Zr2NbMoC4 in R3m, rhombohedral was studied in r2SCAN, where its elastic modulus c11 equals 511 GPa, its elastic modulus c12 equals 141 GPa, its elastic modulus c13 equals 171 GPa, its elastic modulus c33 equals 502 GPa, its elastic modulus c44 equals 212 GPa and its elastic modulus c14 equals -26.8 GPa.
Within r2SCAN, the (011) RbH2PO3 surface in P21/c, monoclinic (H-terminated, with H and O beneath, from the bulk band edges) is found to have a surface electron affinity of -0.28 eV.
Within HSE06, KRhO2 in R-3m, rhombohedral is found to have a theoretical bandgap of 3.26 eV.
Within r2SCAN with HSE06 band edges, a vacancy on the F sublattice in ZnPdF6 in R-3, rhombohedral is found to have a no. of unpaired electrons for defect charge +1 of 0.00 and a no. of unpaired electrons for defect charge 0 of 1.